Calculated properties

## TaFe2As3 in P63/mmc
r2SCAN+rVV10 results
net spin moment: 0.00 μ_B/atom